Within r2SCANh, Cu16Zn8Ge7SiS32 (P-42m) is found to have a unit cell volume of 1181 Å³, a number of formula units Z of 1 and a volume per atom of 18.46 Å³.
Zr₃C₂ (P3̄m1, No. 164) was studied in vdW-DF3-opt2, where its unit cell volume (Z = 1) equals 77.29 Å³ and its volume per atom equals 15.46 Å³.
Within DFT-r2SCAN, SnGeS₃Se (C2/m, No. 12) is found to have a unit cell volume of 541.3 Å³ and a number of formula units Z of 4.
Within DFT (LDA), rhenium diboride (P6₃/mmc, No. 194) is found to have a unit cell volume (Z = 4) of 103.5 Å³ and a volume per atom of 8.626 Å³.